Calculated properties

At the r2SCAN meta-GGA level, K₂CoSe₂ (Ibam) shows a mean field temperature of 394 K, a Curie Weiss temperature of -381 K, a magnon bandwidth of 75 meV and a fastest magnon speed of 36 km/s. At the r2SCAN meta-GGA level, CrSbS4 (C2/m) shows a mean field temperature of 241 K, a Curie Weiss temperature of -105 K, a fastest magnon speed of 29 km/s and a slowest magnon speed of 2.5 km/s. According to r2SCAN+U+rVV10, Cs2MgMnCl6 (Fm-3m) has a mean field temperature of 4.7 K, a Curie Weiss temperature of -14 K, a magnon bandwidth of 0.97 meV and a fastest magnon speed of 0.74 km/s. According to r2SCAN meta-GGA, Fe₂VSe₃ (P2₁/m) has a mean field temperature of 2040 K and a magnon bandwidth of 683 meV. According to r2SCAN meta-GGA, YTiZn2 (P4/mmm) has a mean field temperature of 144 K, a magnon bandwidth of 140 meV and a fastest magnon speed of 45 km/s. At the r2SCAN meta-GGA level, KSrRhO₃ (C2/m) shows a mean field temperature of 372 K and a Curie Weiss temperature of 265 K. According to r2SCAN meta-GGA, Zr₄Co (I4/m) has a mean field temperature of 371 K, a Curie Weiss temperature of 371 K and a magnon bandwidth of 187 meV.